{"formula": "antiperovskite InLa3N", "sg": "No. 221", "xc": "r2SCAN+rVV10", "La-site Vzz [×10²¹ V/m²]": -25.3, "La-site field-gradient asymmetry parameter": 0.00, "unsigned quadrupole coupling constant (QCC) of La [MHz]": 126, "highest ν_NQR(La) [MHz]": 27.0, "In-site Vzz [×10²¹ V/m²]": 0.00, "N-site Vzz [×10²¹ V/m²]": 0.00}
{"formula": "Zn5Au6Ca3", "sg": "No. 59", "xc": "DFT (r2SCAN)", "density of states at the Fermi level [per eV per atom]": 0.38}
{"formula": "Cs2Sb2STe3", "sg": "P1", "xc": "PET-MAD-S 1.6 (machine-learned potential)", "E_f [eV atom⁻¹]": -0.70}
{"formula": "PtCuAl2", "sg": "Cmme", "xc": "PET-MAD-S 1.6 (machine-learned potential)", "bulk elastic modulus [GPa]": 141}